Calculated properties

At the hybrid DFT (HSE06) level, AlGe$_8$Sb (No. 31) shows a calculated VBM–CBM gap of 0.73 eV.
According to DFT (r2SCAN), Ge (R-3c) has a calculated VBM–CBM gap of 0.00 eV.
At the hybrid DFT (HSE06) level, ordered Mg$_{0.75}$Cd$_{0.25}$Se (No. 215) shows a calculated VBM–CBM gap of 3.03 eV.
According to DFT-LDA, Mg$_3$Ga$_2$O$_6$ (No. 160) has a calculated VBM–CBM gap of 2.45 eV.